Calculated properties

## ZnAg₃O₄ in R-3m, no. 166
r²SCAN+rVV10 results
unit-cell volume (hexagonal axes, 48 atoms): 848.6 Å³
volume per atom: 17.68 Å³

## SnGa₂Cu₃ in Amm2, no. 38
PET-OMAD-S (machine-learned potential) results
unit-cell volume: 181.8 Å³
number of atoms in the cell: 12

## Nb3Ir in Pm-3n
r2SCAN meta-GGA results
unit-cell volume: 136.5 Å³
number of formula units Z: 2

## As₂TeSeCl₂ in P-1, no. 2
PET-OMat-S+D3(BJ) (machine-learned potential) results
unit-cell volume: 307.4 Å³
number of atoms in the cell: 12

## PbFeU6O16 in Imm2
r²SCAN+U+rVV10 results
unit-cell volume (Z = 2): 626.9 Å³
volume per atom: 13.06 Å³

## Al₆IrAgNi₂Pt₂ in I4mm, no. 107
HSE06 hybrid DFT results
unit-cell volume (24 atoms): 326.6 Å³
volume per atom: 13.61 Å³

## Na₂Be₄B₄O₁₁ in P1, no. 1
rev-vdW-DF2 results
unit-cell volume (Z = 8): 1626 Å³

## ZrSiO4 in I41/amd
PET-OMAD-S+D3(BJ) (machine-learned potential) results
unit-cell volume: 258.3 Å³
number of formula units Z: 4

## Zn₂BePbTe₄ in P3m1, no. 156
DFT-LDA results
unit-cell volume: 228.6 Å³
number of formula units Z: 1

## Bi₂ZnHf₆ in P-62m, no. 189
HSE06 hybrid DFT results
unit-cell volume: 197.6 Å³
number of formula units Z: 1
volume per atom: 21.96 Å³

## GaSi₂GeC₃N in Pm, no. 6
rev-vdW-DF2 results
unit-cell volume: 89.25 Å³
number of formula units Z: 1

## AuAgPd2In2 in P3m1
r2SCAN meta-GGA results
unit-cell volume: 105.1 Å³
number of formula units Z: 1

## BiSbSSe₂ in C2/m, no. 12
r²SCAN+D3(BJ) results
unit-cell volume (Z = 4): 542.2 Å³

## fcc copper
revPBE results
unit-cell volume: 48.90 Å³
number of atoms in the cell: 4
volume per atom: 12.22 Å³

## In₃AlP₄ in P-43m, no. 215
SevenNet-0 (machine-learned potential) results
unit-cell volume (8 atoms): 199.3 Å³

## AuWBa₂O₆ in C2/m, no. 12
PET-OMat-S (machine-learned potential) results
unit-cell volume: 322.8 Å³
number of formula units Z: 2
volume per atom: 16.14 Å³

## ScAg2 in I4/mmm
BEEF-vdW results
unit-cell volume: 117.2 Å³
number of atoms in the cell: 6

## Sn₄AgCo in C2/c, no. 15
r2SCAN meta-GGA results
unit-cell volume (24 atoms): 559.4 Å³

## Cd₄SSeTe₂ in Pmm2, no. 25
HSE06 hybrid DFT results
unit-cell volume (8 atoms): 198.7 Å³

## W₂V in I4/mmm, no. 139
TM results
unit-cell volume (6 atoms): 89.49 Å³

## MnSi2 in I4/mcm
DFT (PBE) results
unit-cell volume (Z = 4): 150.5 Å³

## HfK₂Se₃ in C2/m, no. 12
r²SCAN+rVV10 results
unit-cell volume: 667.2 Å³
number of atoms in the cell: 24

## Ge2SnTiO6 in P4/mmm
DFT (PBEsol) results
unit-cell volume (10 atoms): 120.9 Å³
volume per atom: 12.09 Å³

## ScSeBr in R3m, no. 160
r²SCAN+rVV10 results
unit-cell volume (hexagonal axes): 242.5 Å³
number of atoms in the cell: 9